Computed values

When germanium replacing silicon at the interface of C54 TiSi₂(111) on Si(001) (1.12×10¹⁴ cm⁻²) is calculated with DFT-r2SCAN (remark: an idealized interface; this method failed its lab check), the substitutional impurity energy in the bulk of the silicon, referenced to the principal interfacial site is 0.02 eV, the ΔE (substituting for Si in Si atomic layer 7, with respect to the main interfacial site) is 0.02 eV, the E_rel (substitutional, Si atomic layer 3, main interface site = 0) is 0.00 eV, the energy for Si-site substitution in the second atomic layer of Si with respect to the main interfacial site is 0.00 eV, the energy with respect to the main interfacial site when replacing Si in the first atomic layer of silicon is 0.04 eV and the impurity energy on the silicon sublattice deep inside the C54-TiSi₂ layer, measured from the main interface site is 0.32 eV.
We ran DFT-HSE06 on C49-TiSi₂(131)/Si(111) interface with W substituted for Ti (1.3×10¹⁴ cm⁻²) (remark: an idealized interface; the same calculation in r2SCAN failed its lab check) and found that its ΔE (Ti-substitutional, 1st atomic layer of C49-TiSi₂, vs. main interface site) is 0.00 eV and its substitutional impurity energy on the Ti site in bulk C49-TiSi₂, relative to the main interface site is 1.26 eV.
We ran DFT-r2SCAN on As in place of P at the interface of In0.5Al0.5P on In0.5Ga0.5P(001) (1.55×10¹⁴ per cm²) and found that its relative energy (P site in bulk-like In₀.₅Ga₀.₅P vs. main interface site) is 0.00 eV, its dopant energy when replacing phosphorus in the seventh atomic layer on the In₀.₅Ga₀.₅P side, referenced to the principal interface site is 0.00 eV, its E_rel (replacing P, In₀.₅Ga₀.₅P atomic layer 3, ref. main interface site) is 0.00 eV, its ΔE vs. main interface site (P site, In₀.₅Ga₀.₅P atomic layer 1) is 0.03 eV, its E_rel (P site, In₀.₅Al₀.₅P atomic layer 2, main interface site = 0) is 0.05 eV and its relative energy (P site in bulk-like In₀.₅Al₀.₅P vs. main interface site) is 0.05 eV.
When Ge(001)/NiGe(001) heterointerface with Se atoms occupying Ge sites (1.03×10¹⁴ cm⁻²) is calculated with DFT-r2SCAN (remark: a nearly equal site gives another shift; the contact is strongly strained; an idealized interface; this method failed its lab check), the relative energy (Ge site in bulk-like NiGe vs. main interface site) is 0.96 eV.
We ran DFT-HSE06 on interfacial O_i in Si₀.₅Ge₀.₅/Ge(001) (1.55×10¹⁴ cm⁻²) (remark: the alloy is an ordered stand-in) and found that its interstitial energy in the germanium interior with respect to the main interface site is 1.80 eV, its energy of an interstitial at the interface relative to the main interface site is 0.00 eV and its ΔE (interstitial in Si₀.₅Ge₀.₅ interior minus main interface site) is -0.01 eV.
When CoSi₂(001)/Si₀.₅Ge₀.₅(001) interface with interstitial Cl (1.62×10¹⁴ cm⁻²) is calculated with DFT-r2SCAN (remark: the contact is strongly strained; a lone dopant may differ; an idealized interface; this method failed its lab check), the ΔE (interstitial in Si₀.₅Ge₀.₅ interior minus main interface site) is 1.33 eV, the energy of an interstitial at the interface relative to the main interface site is 0.00 eV and the ΔE (interstitial in CoSi₂ interior minus main interface site) is 2.50 eV.
When P-doped PdSi(001)/Si(111) interface (P on Si site) (1.3×10¹⁴ cm⁻²) is calculated with DFT-r2SCAN (remark: a nearly equal site gives another shift; an idealized interface; this method failed its lab check), the relative energy (Si site in bulk-like PdSi vs. main interface site) is 0.97 eV.